DFT results

[r2SCAN+rVV10] LuRbS2 (R-3m): volume of the conventional unit cell (hexagonal axes, Z = 3) = 308.3 Å³
[HSE06] Na2SnGeBr6 (R3) (remark: doubtful: the cell's symmetry or starting geometry may have kept it from a lower structure): unit cell volume (hexagonal axes) = 948.2 Å³, number of formula units Z = 3
[r2SCAN+rVV10] NSr2Tl (Cmcm): unit-cell volume (Z = 4) = 410.7 Å³
[r2SCAN] CaO2SSi (P4mm): volume of the conventional unit cell (5 atoms) = 66.83 Å³, volume per atom = 13.37 Å³
[r2SCAN+U] O4SiV2 (Imma): unit cell volume = 572.3 Å³, number of formula units Z = 8
[r2SCAN] GaMn2V (P4/mmm): cell volume = 55.44 Å³, number of formula units Z = 1, volume per atom = 13.86 Å³
[r2SCAN+rVV10] BaHf2SrTe6 (Pmc21): unit cell volume = 649.2 Å³, number of formula units Z = 2
[r2SCAN+rVV10] AlFeMn (P63/mmc): cell volume V (Z = 2) = 79.44 Å³, volume per atom = 13.24 Å³
[r2SCAN] CaLaLiS3 (Pnma): conventional cell volume = 524.4 Å³, number of atoms in the cell = 24, volume per atom = 21.85 Å³
[PBEsol] TiSnS2Se2 (C2): unit-cell volume (12 atoms) = 322.8 Å³
[r2SCAN] C2TaTi (R-3m): unit cell volume (hexagonal axes, 12 atoms) = 127.7 Å³
[r2SCAN+rVV10] KNb2Se4 (Pnnm): unit cell volume = 354.1 Å³, number of formula units Z = 2
[r2SCAN] O8Pd3Sn (P2/m): volume of the conventional unit cell (Z = 3) = 456.1 Å³
[r2SCAN] BiS3Y (Pnma): volume of the conventional unit cell = 522.0 Å³, number of formula units Z = 4
[r2SCAN] Ir3V5 (P-4m2): volume of the unit cell (8 atoms) = 108.8 Å³
[r2SCAN] Hf2MoRu5B2 (P4/mbm): cell volume V = 269.2 Å³, number of atoms in the cell = 20, volume per atom = 13.46 Å³